Calculated properties

At the DFT-r2SCAN level, Mo1 N2 Zn1 (space group P63/mmc) (at a temperature of 600 K) shows a 50% thermal conductivity accumulation frequency of 185 1/cm and a 90% thermal conductivity accumulation frequency of 317 1/cm. According to SevenNet-0 (machine-learned potential), a (1 1 0)-oriented Ag3 Pt2 surface (space group P42/m) (8.9 Å thin film) has a surface energy σ of 1.40 J m-2.